With GGA-PBEsol, we obtain for Pd$_{4}$AgInSi (space group No. 123) a unit cell volume (7 atoms) of 109.6 Å³.
With PET-MAD-S 1.6 (machine-learned potential), we obtain for Al$_{2}$PBi (space group No. 122) a cell volume of 410.9 Å³, a number of atoms in the cell of 16 and a volume per atom of 25.68 Å³.
With r²SCAN, we obtain for RuGa$_{2}$ (space group No. 70) a volume of the conventional unit cell of 336.2 Å³ and a number of formula units Z of 8.
Calculations on Sc6FeSb2 (space group P-62m) with r²SCAN yield a cell volume (9 atoms) of 199.8 Å³.
With r²SCAN, we obtain for TiW$_{3}$CN$_{3}$ (space group No. 187) a cell volume V (8 atoms) of 80.37 Å³.
Calculations on Ba2ZnSeO6 (space group Fm-3m) with GAM yield a cell volume (Z = 4) of 539.2 Å³ and a volume per atom of 13.48 Å³.
With DFT-LDA, we obtain for cesium hexabromotungstate(V) (space group No. 166) a unit cell volume (hexagonal axes) of 692.5 Å³ and a number of atoms in the cell of 24.
With MACE-MPA-0 (machine-learned potential), we obtain for TaAl (space group No. 123) a unit cell volume of 33.33 Å³, a number of atoms in the cell of 2 and a volume per atom of 16.67 Å³.
With r²SCAN, we obtain for SrLa$_{2}$Nb$_{2}$O$_{9}$ (space group No. 139) a unit-cell volume of 390.9 Å³ and a number of atoms in the cell of 28.
With HSE, we obtain for ZnBe$_{2}$S$_{3}$ (space group No. 36) a unit-cell volume (24 atoms) of 383.5 Å³.
Calculations on stannite-type Cu$_{2}$HgSiTe$_{4}$ with PET-MAD-S 1.6 (machine-learned potential) yield a cell volume (Z = 2) of 449.6 Å³ and a volume per atom of 28.10 Å³.
Calculations on Ba3Pd2Cd2 (space group Immm) with r²SCAN yield a unit cell volume of 455.6 Å³ and a number of atoms in the cell of 14.
With BEEF-vdW, we obtain for TiPo (space group No. 194) a volume of the unit cell of 95.94 Å³, a number of formula units Z of 2 and a volume per atom of 23.98 Å³.
With r²SCAN, we obtain for LiBi$_{2}$FeS$_{5}$ (space group No. 12) a unit cell volume of 777.2 Å³, a number of atoms in the cell of 36 and a volume per atom of 21.59 Å³.
With r²SCAN, we obtain for MnPdGe2 (space group P21/m) a conventional cell volume (48 atoms) of 769.4 Å³ and a volume per atom of 16.03 Å³.
With MEAM (force field), we obtain for Cr$_{2}$Mn (space group No. 12) a volume of the conventional unit cell of 145.9 Å³ and a number of atoms in the cell of 12.
With SevenNet-l3i5 (machine-learned potential), we obtain for Ba$_{2}$TiWO$_{6}$ (space group No. 123) a volume of the conventional unit cell of 138.6 Å³ and a number of formula units Z of 1.
Calculations on Be3Hg5S6Se2 (space group P3m1) with HSE yield a unit-cell volume of 353.1 Å³, a number of formula units Z of 1 and a volume per atom of 22.07 Å³.
With r²SCAN, we obtain for Zn2Cd3S3Se2 (space group Imm2) a cell volume V (20 atoms) of 484.2 Å³.
With SOGGA, we obtain for Y$_{2}$InN (space group No. 12) a conventional cell volume of 162.9 Å³, a number of formula units Z of 2 and a volume per atom of 20.36 Å³.
With r²SCAN, we obtain for PdCu$_{2}$H$_{2}$ (space group No. 164) a unit cell volume (5 atoms) of 44.15 Å³ and a volume per atom of 8.830 Å³.
With mBEEF, we obtain for Hg$_{3}$ZnSTe$_{3}$ (space group No. 160) a unit cell volume (hexagonal axes) of 744.9 Å³ and a number of formula units Z of 3.
With PET-OMAD-S (machine-learned potential), we obtain for AgAl2PtTi2 (space group P-6m2, #187) a cell volume (6 atoms) of 92.66 Å³.
With r²SCAN+D3(BJ), we obtain for Cu2GaP4Sn (space group I-4, #82) a conventional cell volume (16 atoms) of 311.8 Å³ and a volume per atom of 19.49 Å³.
Calculations on sodium dimolybdate (space group No. 64) with HSE yield a unit cell volume (Z = 8) of 1277 Å³.
Calculations on Ca$_{11}$Ga$_{7}$ (space group No. 225) with r²SCAN yield a volume of the unit cell of 4113 Å³, a number of formula units Z of 8 and a volume per atom of 28.56 Å³.
Calculations on Cs$_{7}$(CN)I$_{6}$ (space group No. 146) with r²SCAN yield a unit cell volume (hexagonal axes, 45 atoms) of 2002 Å³.
With r²SCAN, we obtain for Ag4AlGa (space group Pmc21) a unit cell volume of 200.0 Å³ and a number of formula units Z of 2.
With r²SCAN, we obtain for AgAlBe3S5 (space group P3m1, #156) a unit-cell volume of 159.8 Å³ and a number of atoms in the cell of 10.
With r²SCAN, we obtain for Y$_{2}$CuZn$_{5}$ (space group No. 63) a cell volume V (32 atoms) of 582.4 Å³ and a volume per atom of 18.20 Å³.
Calculations on In$_{2}$PAs (space group No. 156) with GFN1-xTB (tight binding) yield a volume of the conventional unit cell of 109.0 Å³ and a number of formula units Z of 1.
Calculations on In6N2AsPSb2 (space group Cm) with HSE yield a cell volume (Z = 2) of 604.1 Å³ and a volume per atom of 25.17 Å³.